First-principles data

* MnIrCuZn [F-43m, #216]: v2-sregTM (remark: not the ground state) total magnetic moment per formula unit 3.88 μB
* delta-AlO(OH) [Pmn21, #31]: PBE0 total magnetic moment per formula unit 0.00 μB